DFT results

According to r2SCAN, silver containing dissolved ruthenium has a slope of the stacking-fault energy of 5.154 mJ/m² per at.%, a stacking-fault energy of the pure metal of 18.212 mJ/m² and a volume added per dissolved atom of -2.794 Å³.